DFT results

[WC] CuSn2 in I4/mcm, on the lattice of AgSn2: electronic density of states near the Fermi level (within about 0.2 eV) = 0.437 states/eV per atom
[DFT-PBEsol] hexagonal InBaP in P6_3/mmc, hexagonal, lattice fixed to that of BaAgP: electronic density of states near the Fermi level (within about 0.2 eV) = 0.336 states/eV per atom
[DFT (r2SCAN)] cubic RuScK2O6 in Fm-3m, cubic: electronic density of states near the Fermi level (within about 0.2 eV) = 0.380 states/eV per atom, Voigt–Reuss–Hill shear modulus = 88.23 GPa, polycrystalline Young's modulus (Hill) = 220.0 GPa, C11 = 298.8 GPa, C12 = 67.77 GPa, C44 = 73.61 GPa
[hybrid DFT (HSE06)] hexagonal Mo3VN4 in P-6m2, hexagonal: electronic density of states near the Fermi level (within about 0.2 eV) = 0.285 states/eV per atom
[rSCAN] tetragonal Cr3V5 in P4/mmm, tetragonal, under uniaxial strain of +2% in the [110] direction: electronic density of states near the Fermi level (within about 0.2 eV) = 1.082 states/eV per atom
[SCAN+rVV10] Sb2AsS2 in C2/m, at 3 GPa: electronic density of states near the Fermi level (within about 0.2 eV) = 0.014 states/eV per atom
[r2SCAN-L] trigonal Sn2PtNi in P-3m1, trigonal, lattice fixed to that of NiPtBi2: electronic density of states near the Fermi level (within about 0.2 eV) = 0.513 states/eV per atom, average band velocity magnitude at EF = 7.520 10⁵ m/s
[vdW-DF-cx] monoclinic Ni5V in C2/m, monoclinic, lattice fixed to that of TiNi5: electronic density of states near the Fermi level (within about 0.2 eV) = 1.087 states/eV per atom
[DFT-PBEsol] orthorhombic AlCuAgPt in Pmmm, orthorhombic, +2.25% shear deformation between [010] and [100]: electronic density of states near the Fermi level (within about 0.2 eV) = 0.384 states/eV per atom, average band velocity magnitude at EF = 6.832 10⁵ m/s, strain energy = 2.231 meV/atom, shear stress τ = 2.179 GPa
[hybrid DFT (HSE06)] tetragonal Al3Pt2Rh in P4/mmm, tetragonal, (110) surface plane, film 6.2 angstroms in thickness: electronic density of states near the Fermi level (within about 0.2 eV) = 0.335 states/eV per atom
[DFT (LDA)] tetragonal Ru2MgB2 in P4/mbm, tetragonal: electronic density of states near the Fermi level (within about 0.2 eV) = 0.424 states/eV per atom
[vdW-DF2] monoclinic RuCoP2 in P2_1/m, monoclinic, under uniaxial strain of +1% in the [010] direction: electronic density of states near the Fermi level (within about 0.2 eV) = 0.327 states/eV per atom
[PBEsol+SOC] NiAu3 in I4/mmm (remark: doubtful: the average over energy may be far from the value at the Fermi level itself, and can even change the other way): electronic density of states near the Fermi level (within about 0.2 eV) = 0.584 states/eV per atom
[rVV10] monoclinic Sn5Ag3 in Cm, monoclinic: electronic density of states near the Fermi level (within about 0.2 eV) = 0.398 states/eV per atom
[BEEF-vdW] cubic CoFeTiSi in F-43m, cubic, lattice fixed to that of CrFeCoSi: electronic density of states near the Fermi level (within about 0.2 eV) = 0.481 states/eV per atom, average band velocity magnitude at EF = 2.235 10⁵ m/s, degree of spin polarisation around EF = 98.76 %, maximum spin magnetic moment on a single atom = 0.588 Bohr magnetons
[N12] Mo2CoPt2CuAl2 in P-4m2, on the lattice of Ti2CoPt2CuAl2: electronic density of states near the Fermi level (within about 0.2 eV) = 1.353 states/eV per atom, degree of spin polarisation around EF = -14.65 %, maximum spin magnetic moment on a single atom = 1.002 Bohr magnetons